| Compound | Symmetry | measured | Theory | Remark | Result |
|---|---|---|---|---|---|
| triclinic RhAgF6 | No. 2 | - | r2SCAN | - | energy above hull 0.0 meV/atom; cohesive energy 3.29 eV/atom; density 5.01 g/cm³ |
| monoclinic Sn3TeSeS | No. 11 | - | r2SCAN+rVV10 | - | energy above hull 41 meV/atom; cohesive energy 3.50 eV/atom; density 5.80 g/cm³; formation energy with spin-orbit coupling -0.375 eV/atom |
| monoclinic In2Sr3P4 | No. 15 | In2Sr3P4 (orthorhombic, Pnnm): density 4.28 g/cm³ (X-ray density) | r2SCAN+rVV10 | - | energy above hull 16 meV/atom; cohesive energy 3.82 eV/atom; density 4.22 g/cm³ |
| tetragonal Al3CuAs2Se2 | No. 115 | - | r2SCAN | - | energy above hull 10 meV/atom; cohesive energy 3.86 eV/atom; density 4.22 g/cm³ |
| monoclinic AuSr8N2 | No. 12 | - | r2SCAN+rVV10 | - | energy above hull 131 meV/atom; cohesive energy 3.05 eV/atom; density 3.25 g/cm³; formation energy with spin-orbit coupling -0.416 eV/atom |
| monoclinic Ta2Ce5O12 | No. 12 | - | r2SCAN+U | - | energy above hull 44 meV/atom; density 7.20 g/cm³ |
| cubic InLuF6 | No. 225 | - | r2SCAN | - | energy above hull 41 meV/atom; cohesive energy 5.06 eV/atom; density 4.52 g/cm³ |
| monoclinic Cr2MgAgO8 | No. 12 | - | r2SCAN | - | energy above hull 24 meV/atom; cohesive energy 4.61 eV/atom; density 3.89 g/cm³ |
| tetragonal AgFr2F8 | No. 139 | - | r2SCAN | - | energy above hull 0.0 meV/atom; density 5.51 g/cm³; formation energy with spin-orbit coupling -1.649 eV/atom |
| tetragonal Au2AgKF8 | No. 82 | - | r2SCAN | - | energy above hull 47 meV/atom; cohesive energy 3.05 eV/atom; density 6.36 g/cm³; formation energy with spin-orbit coupling -1.599 eV/atom |
| cuspidine-type Ga2Pr4O9 | - | - | r2SCAN | 4f levels left out | energy above hull 11 meV/atom; density 5.86 g/cm³ |
| trigonal PdCs2TeO6 | No. 164 | - | r2SCAN | - | energy above hull 0.0 meV/atom; cohesive energy 3.72 eV/atom; density 5.14 g/cm³; formation energy with spin-orbit coupling -1.236 eV/atom |
| tetragonal C4H6CuN3 | No. 122 | - | r2SCAN+rVV10 | - | energy above hull 149 meV/atom; cohesive energy 4.60 eV/atom; density 2.17 g/cm³ |
| tetragonal TaCuF6 | No. 87 | - | r2SCAN | - | energy above hull 67 meV/atom; cohesive energy 5.04 eV/atom; density 4.61 g/cm³; formation energy with spin-orbit coupling -2.895 eV/atom |
| orthorhombic MgSrBaS3 | No. 62 | - | r2SCAN+rVV10 | - | energy above hull 32 meV/atom; cohesive energy 4.72 eV/atom; density 3.69 g/cm³ |
| triclinic Tl2TeS8 | No. 2 | - | r2SCAN+rVV10 | - | energy above hull 86 meV/atom; cohesive energy 2.96 eV/atom; density 4.23 g/cm³; formation energy with spin-orbit coupling -0.041 eV/atom |
| monoclinic AgTl2SbBr6 | No. 14 | - | r2SCAN+rVV10 | - | energy above hull 4 meV/atom; cohesive energy 2.70 eV/atom; density 5.94 g/cm³; formation energy with spin-orbit coupling -0.707 eV/atom |
| trigonal NpLiRbBr6 | No. 163 | - | r2SCAN+U | - | energy above hull 16 meV/atom; density 3.96 g/cm³ |
| tetragonal GaLa5Te8 | No. 82 | - | r2SCAN+rVV10 | - | energy above hull 31 meV/atom; cohesive energy 4.84 eV/atom; density 6.57 g/cm³; formation energy with spin-orbit coupling -1.675 eV/atom |
| C15H13NO3 | P-1 | - | r2SCAN+rVV10 | - | energy above hull 189 meV/atom; cohesive energy 5.18 eV/atom; density 1.47 g/cm³ |
| monoclinic NpCs2O2Br4 | No. 12 | - | r2SCAN+U | One compound that might be among its lowest competing phases, Cs7Np3O6Br12 (structure by analogy, space group I-43d, with 56 atoms in its primitive cell), went uncalculated, so the energy above the hull may be too low | energy above hull 28 meV/atom |
| orthorhombic ScLaS3 | No. 62 | - | r2SCAN | - | energy above hull 0.0 meV/atom; cohesive energy 5.76 eV/atom; density 4.07 g/cm³ |
| monoclinic VCoRbF6 | No. 15 | - | r2SCAN+U | - | energy above hull 15 meV/atom; density 3.68 g/cm³ |
| tetragonal Sc2Sr3O5Br2 | No. 139 | - | r2SCAN+rVV10 | - | energy above hull 1 meV/atom; cohesive energy 5.93 eV/atom; density 4.71 g/cm³ |